Task: estimate the DFT (r2SCAN) result for RbIrSbO6 (P312, trigonal).
Answer: cell volume 152.4 Å³, number of formula units Z 1 and volume per atom 16.93 Å³

Task: estimate the DFT (PBE) result for PtCuAlAs (Pmn2_1, orthorhombic).
Answer: unit cell volume (Z = 2) 127.5 Å³ and volume per atom 15.94 Å³

Task: estimate the optB86b-vdW result for L12 PtPd3.
Answer: conventional cell volume (4 atoms) 59.89 Å³

Q: What does DFT (r2SCAN) give for La2Ru2Si2C (C2/m, monoclinic)?
A: The cell volume V is 269.4 Å³, the number of atoms in the cell is 14 and the volume per atom is 19.24 Å³.

Task: estimate the DFT (PBE) result for DyFe4Zn2Si4 (I-42m, tetragonal).
Answer: unit cell volume 326.7 Å³ and number of formula units Z 2

Task: estimate the DFT (PBEsol) result for VPt2Si3 (P-4m2).
Answer: unit cell volume (6 atoms) 96.13 Å³

Task: estimate the DFT (PBEsol) result for ordered Sn0.75Si1.25C (Pm, monoclinic).
Answer: cell volume 195.8 Å³ and number of atoms in the cell 12

Task: estimate the DFT (PBEsol) result for Mg2ZnS2Se (Cmc2_1, orthorhombic).
Answer: unit-cell volume 540.5 Å³ and number of formula units Z 4

Q: What does DFT (PBE) give for LaScO3 (P3m1)?
A: The unit-cell volume is 70.89 Å³ and the number of atoms in the cell is 5.

Q: What does r2SCAN+rVV10 give for Ge4S9 (Pca2_1, orthorhombic)?
A: The volume of the conventional unit cell (52 atoms) is 1339 Å³.

Q: What does hybrid DFT (HSE06) give for LiRh2In (Fm-3m, cubic)?
A: The unit-cell volume (Z = 4) is 234.4 Å³.

Task: estimate the HSE12s result for TaCo2Cu (Fm-3m, cubic).
Answer: cell volume 193.0 Å³ and number of atoms in the cell 16

Q: What does GAM give for Cs2Rb3AgO2Te (Pmm2, orthorhombic)?
A: The conventional cell volume is 352.0 Å³ and the number of formula units Z is 1.

Task: estimate the r2SCAN+U result for SrMo2O4 (P2_1/m, monoclinic).
Answer: conventional cell volume (Z = 2) 202.4 Å³

Q: What does r2SCAN+U give for WP2O7 (Pa-3)?
A: The unit-cell volume (Z = 4) is 570.0 Å³ and the volume per atom is 14.25 Å³.

Q: What does PET-MAD-S 1.6+D3(BJ) (machine-learned potential) give for Ag3Cu5O4 (Cm, monoclinic)?
A: The unit-cell volume is 338.8 Å³ and the number of formula units Z is 2.